| crystal | symmetry | theory | cell volume V (Z = 4) [Å³] | volume per atom [Å³] |
|---|---|---|---|---|
| HfMoCo4 | F-43m | r2SCAN meta-GGA | 297.8 | 12.41 |